| Formula | Space group | System | Theory | Remark | Hole mass (harmonic mean over directions) [m_e] |
|---|---|---|---|---|---|
| Cs2SiH6 | Fm-3m | +1% uniaxial strain along [001] | LDA | doubtful | 1.486 |
| trigonal MgCdBe2Te4 | No. 156 | - | PBEsol | - | 0.324 |
| AlNbO4 | P2/c | - | mBJ | doubtful | 1.803 |
| Sr2CeZrN4 | P2/m | 1 + 1 superlattice | HSE06 | - | 0.500 |